According to r²SCAN + spin-orbit coupling, holes in Li2SnF6 in P42/mnm has an absolute Seebeck coefficient S(T = 300 K) at doping level N = 1e+18 cm⁻³ of 646 uV/K, an absolute Seebeck coefficient S(T = 300 K) at doping level N = 1e+19 cm⁻³ of 449 uV/K, an absolute Seebeck coefficient S(T = 300 K) at doping level N = 1e+20 cm⁻³ of 255 uV/K and an absolute Seebeck coefficient S(T = 300 K) at doping level N = 1e+21 cm⁻³ of 94 uV/K.
According to HSE06 + spin-orbit coupling, free holes in AgBaS3Y in Cmcm, orthorhombic has an absolute Seebeck coefficient S(T = 300 K) at doping level N = 1e+18 cm⁻³ of 485 uV/K, an absolute Seebeck coefficient S(T = 300 K) at doping level N = 1e+19 cm⁻³ of 294 uV/K, an absolute Seebeck coefficient S(T = 300 K) at doping level N = 1e+20 cm⁻³ of 144 uV/K and an absolute Seebeck coefficient S(T = 300 K) at doping level N = 1e+21 cm⁻³ of 60 uV/K.
According to r²SCAN + spin-orbit coupling, free carriers (electrons) in beta-zinc molybdenum oxide has an absolute Seebeck coefficient S(T = 300 K) at doping level N = 1e+18 cm⁻³ of -530 uV/K, an absolute Seebeck coefficient S(T = 300 K) at doping level N = 1e+19 cm⁻³ of -334 uV/K, an absolute Seebeck coefficient S(T = 300 K) at doping level N = 1e+20 cm⁻³ of -154 uV/K and an absolute Seebeck coefficient S(T = 300 K) at doping level N = 1e+21 cm⁻³ of -50 uV/K.
At the r²SCAN + spin-orbit coupling level, holes in AuN2Te in P-1 (remark: The undoped crystal's own electrons and holes change the coefficient by 10 μV/K or more up to 10¹⁸ per cm³ at 600 K and up to 10¹⁹ at 900 K, and the second set's often at heavier doping and lower temperature too. Those values hang on the gap, and on giving electrons and holes the same relaxation time. r2SCAN usually makes a gap too narrow. HSE06 gives these bands a gap of 1.13 eV) shows an absolute Seebeck coefficient S(T = 300 K) at doping level N = 1e+18 cm⁻³ of 534 uV/K, an absolute Seebeck coefficient S(T = 300 K) at doping level N = 1e+19 cm⁻³ of 336 uV/K, an absolute Seebeck coefficient S(T = 300 K) at doping level N = 1e+20 cm⁻³ of 142 uV/K and an absolute Seebeck coefficient S(T = 300 K) at doping level N = 1e+21 cm⁻³ of 26 uV/K.
According to HSE06 + spin-orbit coupling, free carriers (electrons) in BiCuOSe2Sr in P21/m, monoclinic has an absolute Seebeck coefficient S(T = 300 K) at doping level N = 1e+18 cm⁻³ of -547 uV/K, an absolute Seebeck coefficient S(T = 300 K) at doping level N = 1e+19 cm⁻³ of -348 uV/K, an absolute Seebeck coefficient S(T = 300 K) at doping level N = 1e+20 cm⁻³ of -154 uV/K and an absolute Seebeck coefficient S(T = 300 K) at doping level N = 1e+21 cm⁻³ of -11 uV/K.
According to HSE06 hybrid DFT, electrons in KSmTe2 in R-3m has an absolute Seebeck coefficient S(T = 300 K) at doping level N = 1e+18 cm⁻³ of -523 uV/K, an absolute Seebeck coefficient S(T = 300 K) at doping level N = 1e+19 cm⁻³ of -326 uV/K, an absolute Seebeck coefficient S(T = 300 K) at doping level N = 1e+20 cm⁻³ of -146 uV/K and an absolute Seebeck coefficient S(T = 300 K) at doping level N = 1e+21 cm⁻³ of -42 uV/K.
According to HSE06 + spin-orbit coupling, free holes in Ag4K2S3 in C2/m, monoclinic has an absolute Seebeck coefficient S(T = 300 K) at doping level N = 1e+18 cm⁻³ of 480 uV/K, an absolute Seebeck coefficient S(T = 300 K) at doping level N = 1e+19 cm⁻³ of 287 uV/K, an absolute Seebeck coefficient S(T = 300 K) at doping level N = 1e+20 cm⁻³ of 121 uV/K and an absolute Seebeck coefficient S(T = 300 K) at doping level N = 1e+21 cm⁻³ of 22 uV/K.
At the HSE06 hybrid DFT level, holes in DyCl3 in Cmcm shows an absolute Seebeck coefficient S(T = 300 K) at doping level N = 1e+18 cm⁻³ of 573 uV/K, an absolute Seebeck coefficient S(T = 300 K) at doping level N = 1e+19 cm⁻³ of 376 uV/K, an absolute Seebeck coefficient S(T = 300 K) at doping level N = 1e+20 cm⁻³ of 189 uV/K and an absolute Seebeck coefficient S(T = 300 K) at doping level N = 1e+21 cm⁻³ of 60 uV/K.
According to r²SCAN + spin-orbit coupling, free carriers (electrons) in S5SbSe in P1, triclinic has an absolute Seebeck coefficient S(T = 300 K) at doping level N = 1e+18 cm⁻³ of -563 uV/K, an absolute Seebeck coefficient S(T = 300 K) at doping level N = 1e+19 cm⁻³ of -365 uV/K, an absolute Seebeck coefficient S(T = 300 K) at doping level N = 1e+20 cm⁻³ of -173 uV/K and an absolute Seebeck coefficient S(T = 300 K) at doping level N = 1e+21 cm⁻³ of -21 uV/K.
At the r²SCAN + spin-orbit coupling level, electrons in SrZnO2 in Pna21 shows an absolute Seebeck coefficient S(T = 300 K) at doping level N = 1e+18 cm⁻³ of -362 uV/K, an absolute Seebeck coefficient S(T = 300 K) at doping level N = 1e+19 cm⁻³ of -176 uV/K and an absolute Seebeck coefficient S(T = 300 K) at doping level N = 1e+20 cm⁻³ of -51 uV/K.
According to r²SCAN + spin-orbit coupling, free carriers (electrons) in F4GaSn in C2/m, monoclinic has an absolute Seebeck coefficient S(T = 300 K) at doping level N = 1e+18 cm⁻³ of -553 uV/K, an absolute Seebeck coefficient S(T = 300 K) at doping level N = 1e+19 cm⁻³ of -359 uV/K, an absolute Seebeck coefficient S(T = 300 K) at doping level N = 1e+20 cm⁻³ of -185 uV/K and an absolute Seebeck coefficient S(T = 300 K) at doping level N = 1e+21 cm⁻³ of -57 uV/K.
At the r²SCAN + spin-orbit coupling level, free carriers (electrons) in monocalcium silicate-walstromite shows an absolute Seebeck coefficient S(T = 300 K) at doping level N = 1e+18 cm⁻³ of -405 uV/K, an absolute Seebeck coefficient S(T = 300 K) at doping level N = 1e+19 cm⁻³ of -214 uV/K and an absolute Seebeck coefficient S(T = 300 K) at doping level N = 1e+20 cm⁻³ of -69 uV/K.
According to r²SCAN + spin-orbit coupling, free holes in O10Sc2Se3 in P21/c, monoclinic (remark: The holes are so heavy that they may hop rather than move in bands, which the calculation assumes) has an absolute Seebeck coefficient S(T = 300 K) at doping level N = 1e+18 cm⁻³ of 699 uV/K, an absolute Seebeck coefficient S(T = 300 K) at doping level N = 1e+19 cm⁻³ of 501 uV/K, an absolute Seebeck coefficient S(T = 300 K) at doping level N = 1e+20 cm⁻³ of 302 uV/K and an absolute Seebeck coefficient S(T = 300 K) at doping level N = 1e+21 cm⁻³ of 102 uV/K.
At the r²SCAN + spin-orbit coupling level, free carriers (electrons) in BiMgPSr2 in Cmc21, orthorhombic (remark: The undoped crystal's own electrons and holes change the coefficient by 10 μV/K or more up to 10¹⁸ per cm³ at 900 K, and the second set's often at heavier doping and lower temperature too. Those values hang on the gap, and on giving electrons and holes the same relaxation time. r2SCAN usually makes a gap too narrow. HSE06 gives these bands a gap of 0.95 eV) shows an absolute Seebeck coefficient S(T = 300 K) at doping level N = 1e+18 cm⁻³ of -395 uV/K, an absolute Seebeck coefficient S(T = 300 K) at doping level N = 1e+19 cm⁻³ of -205 uV/K, an absolute Seebeck coefficient S(T = 300 K) at doping level N = 1e+20 cm⁻³ of -65 uV/K and an absolute Seebeck coefficient S(T = 300 K) at doping level N = 1e+21 cm⁻³ of -24 uV/K.
According to r²SCAN + spin-orbit coupling, electrons in Ga2Se2S in Cc has an absolute Seebeck coefficient S(T = 300 K) at doping level N = 1e+18 cm⁻³ of -305 uV/K, an absolute Seebeck coefficient S(T = 300 K) at doping level N = 1e+19 cm⁻³ of -130 uV/K and an absolute Seebeck coefficient S(T = 300 K) at doping level N = 1e+20 cm⁻³ of -36 uV/K.
According to HSE06 hybrid DFT, holes in PrAsS in Pnma has an absolute Seebeck coefficient S(T = 300 K) at doping level N = 1e+18 cm⁻³ of 52 uV/K and an absolute Seebeck coefficient S(T = 300 K) at doping level N = 1e+19 cm⁻³ of 111 uV/K.
At the r²SCAN + spin-orbit coupling level, holes in Ba3Zr2TiO9 in P-3m1 shows an absolute Seebeck coefficient S(T = 300 K) at doping level N = 1e+18 cm⁻³ of 742 uV/K, an absolute Seebeck coefficient S(T = 300 K) at doping level N = 1e+19 cm⁻³ of 544 uV/K, an absolute Seebeck coefficient S(T = 300 K) at doping level N = 1e+20 cm⁻³ of 347 uV/K and an absolute Seebeck coefficient S(T = 300 K) at doping level N = 1e+21 cm⁻³ of 161 uV/K.
At the HSE06 + spin-orbit coupling level, free carriers (electrons) in Ag9GaS6 in P1, triclinic shows an absolute Seebeck coefficient S(T = 300 K) at doping level N = 1e+18 cm⁻³ of -255 uV/K, an absolute Seebeck coefficient S(T = 300 K) at doping level N = 1e+19 cm⁻³ of -96 uV/K and an absolute Seebeck coefficient S(T = 300 K) at doping level N = 1e+20 cm⁻³ of -27 uV/K.
At the HSE06 + spin-orbit coupling level, free carriers (electrons) in sodium hydrazinidoborane in P21/c, monoclinic shows an absolute Seebeck coefficient S(T = 300 K) at doping level N = 1e+18 cm⁻³ of -594 uV/K, an absolute Seebeck coefficient S(T = 300 K) at doping level N = 1e+19 cm⁻³ of -397 uV/K, an absolute Seebeck coefficient S(T = 300 K) at doping level N = 1e+20 cm⁻³ of -208 uV/K and an absolute Seebeck coefficient S(T = 300 K) at doping level N = 1e+21 cm⁻³ of -65 uV/K.
According to r²SCAN + spin-orbit coupling, holes in 3R-Ta2CS2 in R-3m (remark: The undoped crystal's own electrons and holes change the coefficient by 10 μV/K or more up to 10²¹ per cm³ at 300 K, up to 10²¹ at 600 K and up to 10²¹ at 900 K, and the second set's often at heavier doping and lower temperature too. Those values, of which some even have their sign reversed, hang on the overlap, and on giving electrons and holes the same relaxation time. r2SCAN can close a real gap) has an absolute Seebeck coefficient S(T = 300 K) at doping level N = 1e+18 cm⁻³ of -11 uV/K, an absolute Seebeck coefficient S(T = 300 K) at doping level N = 1e+19 cm⁻³ of -12 uV/K, an absolute Seebeck coefficient S(T = 300 K) at doping level N = 1e+20 cm⁻³ of -12 uV/K and an absolute Seebeck coefficient S(T = 300 K) at doping level N = 1e+21 cm⁻³ of -12 uV/K.
At the r²SCAN + spin-orbit coupling level, holes in 6H-CdI2 in P-3m1 shows an absolute Seebeck coefficient S(T = 300 K) at doping level N = 1e+18 cm⁻³ of 525 uV/K, an absolute Seebeck coefficient S(T = 300 K) at doping level N = 1e+19 cm⁻³ of 333 uV/K, an absolute Seebeck coefficient S(T = 300 K) at doping level N = 1e+20 cm⁻³ of 186 uV/K and an absolute Seebeck coefficient S(T = 300 K) at doping level N = 1e+21 cm⁻³ of 95 uV/K.
At the r²SCAN + spin-orbit coupling level, holes in RbAl(SO4)2 in P-3m1 shows an absolute Seebeck coefficient S(T = 300 K) at doping level N = 1e+18 cm⁻³ of 797 uV/K, an absolute Seebeck coefficient S(T = 300 K) at doping level N = 1e+19 cm⁻³ of 599 uV/K, an absolute Seebeck coefficient S(T = 300 K) at doping level N = 1e+20 cm⁻³ of 401 uV/K and an absolute Seebeck coefficient S(T = 300 K) at doping level N = 1e+21 cm⁻³ of 203 uV/K.
At the HSE06 + spin-orbit coupling level, free holes in Ca4P2Te in I-42d, tetragonal shows an absolute Seebeck coefficient S(T = 300 K) at doping level N = 1e+18 cm⁻³ of 444 uV/K, an absolute Seebeck coefficient S(T = 300 K) at doping level N = 1e+19 cm⁻³ of 251 uV/K, an absolute Seebeck coefficient S(T = 300 K) at doping level N = 1e+20 cm⁻³ of 96 uV/K and an absolute Seebeck coefficient S(T = 300 K) at doping level N = 1e+21 cm⁻³ of 36 uV/K.
According to r²SCAN + spin-orbit coupling, free holes in 3R-zirconium(II) chloride in R3m, rhombohedral (remark: The undoped crystal's own electrons and holes change the coefficient by 10 μV/K or more up to 10¹⁸ per cm³ at 900 K, and the second set's often at heavier doping and lower temperature too. Those values hang on the gap, and on giving electrons and holes the same relaxation time. r2SCAN usually makes a gap too narrow. HSE06 gives these bands a gap of 1.36 eV) has an absolute Seebeck coefficient S(T = 300 K) at doping level N = 1e+18 cm⁻³ of 583 uV/K, an absolute Seebeck coefficient S(T = 300 K) at doping level N = 1e+19 cm⁻³ of 386 uV/K, an absolute Seebeck coefficient S(T = 300 K) at doping level N = 1e+20 cm⁻³ of 195 uV/K and an absolute Seebeck coefficient S(T = 300 K) at doping level N = 1e+21 cm⁻³ of 43 uV/K.
According to HSE06 + spin-orbit coupling, free carriers (electrons) in CaLiSb in Pnma, orthorhombic has an absolute Seebeck coefficient S(T = 300 K) at doping level N = 1e+18 cm⁻³ of -525 uV/K, an absolute Seebeck coefficient S(T = 300 K) at doping level N = 1e+19 cm⁻³ of -330 uV/K, an absolute Seebeck coefficient S(T = 300 K) at doping level N = 1e+20 cm⁻³ of -153 uV/K and an absolute Seebeck coefficient S(T = 300 K) at doping level N = 1e+21 cm⁻³ of -40 uV/K.
According to r²SCAN + spin-orbit coupling, free holes in famatinite Cu3S4Sb in I-42m, tetragonal (remark: The undoped crystal's own electrons and holes change the coefficient by 10 μV/K or more up to 10²¹ per cm³ at 300 K, up to 10²¹ at 600 K and up to 10²¹ at 900 K, and the second set's often at heavier doping and lower temperature too. Those values hang on the overlap, and on giving electrons and holes the same relaxation time. r2SCAN can close a real gap. HSE06 gives these bands a gap of 0.43 eV) has an absolute Seebeck coefficient S(T = 300 K) at doping level N = 1e+18 cm⁻³ of 32 uV/K, an absolute Seebeck coefficient S(T = 300 K) at doping level N = 1e+19 cm⁻³ of 32 uV/K, an absolute Seebeck coefficient S(T = 300 K) at doping level N = 1e+20 cm⁻³ of 40 uV/K and an absolute Seebeck coefficient S(T = 300 K) at doping level N = 1e+21 cm⁻³ of 48 uV/K.
According to r²SCAN + spin-orbit coupling, free holes in defect chalcopyrite cadmium aluminum selenide in I-4, tetragonal has an absolute Seebeck coefficient S(T = 300 K) at doping level N = 1e+18 cm⁻³ of 648 uV/K, an absolute Seebeck coefficient S(T = 300 K) at doping level N = 1e+19 cm⁻³ of 451 uV/K, an absolute Seebeck coefficient S(T = 300 K) at doping level N = 1e+20 cm⁻³ of 265 uV/K and an absolute Seebeck coefficient S(T = 300 K) at doping level N = 1e+21 cm⁻³ of 112 uV/K.
According to HSE06 + spin-orbit coupling, free holes in Al2MgSe2Te2 in C2, monoclinic has an absolute Seebeck coefficient S(T = 300 K) at doping level N = 1e+18 cm⁻³ of 524 uV/K, an absolute Seebeck coefficient S(T = 300 K) at doping level N = 1e+19 cm⁻³ of 335 uV/K, an absolute Seebeck coefficient S(T = 300 K) at doping level N = 1e+20 cm⁻³ of 192 uV/K and an absolute Seebeck coefficient S(T = 300 K) at doping level N = 1e+21 cm⁻³ of 75 uV/K.
According to r²SCAN + spin-orbit coupling, free holes in Hf7O16Zr in P1, triclinic has an absolute Seebeck coefficient S(T = 300 K) at doping level N = 1e+18 cm⁻³ of 632 uV/K, an absolute Seebeck coefficient S(T = 300 K) at doping level N = 1e+19 cm⁻³ of 435 uV/K, an absolute Seebeck coefficient S(T = 300 K) at doping level N = 1e+20 cm⁻³ of 249 uV/K and an absolute Seebeck coefficient S(T = 300 K) at doping level N = 1e+21 cm⁻³ of 117 uV/K.
At the r²SCAN + spin-orbit coupling level, holes in LuBiO4 in P2/c (remark: The undoped crystal's own electrons and holes change the coefficient by 10 μV/K or more up to 10¹⁹ per cm³ at 900 K, and the second set's often at heavier doping and lower temperature too. Those values, of which some even have their sign reversed, hang on the gap, and on giving electrons and holes the same relaxation time. r2SCAN usually makes a gap too narrow. HSE06 gives these bands a gap of 2.06 eV) shows an absolute Seebeck coefficient S(T = 300 K) at doping level N = 1e+18 cm⁻³ of 705 uV/K, an absolute Seebeck coefficient S(T = 300 K) at doping level N = 1e+19 cm⁻³ of 507 uV/K, an absolute Seebeck coefficient S(T = 300 K) at doping level N = 1e+20 cm⁻³ of 312 uV/K and an absolute Seebeck coefficient S(T = 300 K) at doping level N = 1e+21 cm⁻³ of 136 uV/K.
According to r²SCAN + spin-orbit coupling, free carriers (electrons) in S5Sb2Te in Cmcm, orthorhombic (remark: The undoped crystal's own electrons and holes change the coefficient by 10 μV/K or more up to 10¹⁸ per cm³ at 600 K and up to 10¹⁹ at 900 K, and the second set's often at heavier doping and lower temperature too. Those values hang on the gap, and on giving electrons and holes the same relaxation time. r2SCAN usually makes a gap too narrow) has an absolute Seebeck coefficient S(T = 300 K) at doping level N = 1e+18 cm⁻³ of -453 uV/K, an absolute Seebeck coefficient S(T = 300 K) at doping level N = 1e+19 cm⁻³ of -259 uV/K, an absolute Seebeck coefficient S(T = 300 K) at doping level N = 1e+20 cm⁻³ of -90 uV/K and an absolute Seebeck coefficient S(T = 300 K) at doping level N = 1e+21 cm⁻³ of -6 uV/K.
According to HSE06 hybrid DFT, free holes in CNdRh3 in Pm-3m, cubic has an absolute Seebeck coefficient S(T = 300 K) at doping level N = 1e+18 cm⁻³ of -5 uV/K, an absolute Seebeck coefficient S(T = 300 K) at doping level N = 1e+19 cm⁻³ of -5 uV/K, an absolute Seebeck coefficient S(T = 300 K) at doping level N = 1e+20 cm⁻³ of -5 uV/K and an absolute Seebeck coefficient S(T = 300 K) at doping level N = 1e+21 cm⁻³ of 0 uV/K.